Simulation summary

Calculations on rhombohedral Cl6Cs3MnNa in R-3c, #167 with r2SCAN+U+rVV10 yield a Mn–Cl nearest-neighbor distance of 2.57 Å, a Na–Cl nearest-neighbor distance of 2.83 Å and a Cs–Cl nearest-neighbor distance of 3.42 Å.